{"compound": "Sm2(CN2)3", "space_group": "C2/m", "system": "at 300 K", "method": "DFT-r2SCAN", "third-order force as a percentage of the second-order force for classical thermal displacements": 15, "percentage contribution of four-phonon processes to the scattering of heat-carrying phonons": 12, "percentage of lattice thermal conductivity from wave-like tunnelling": 3}
{"compound": "BaMnO4Sr", "space_group": "I4mm, tetragonal", "system": "T = 600 K", "method": "r²SCAN+U", "third-order force as a percentage of the second-order force for classical thermal displacements": 20, "percentage contribution of four-phonon processes to the scattering of heat-carrying phonons": 9, "percentage of lattice thermal conductivity from wave-like tunnelling": 12}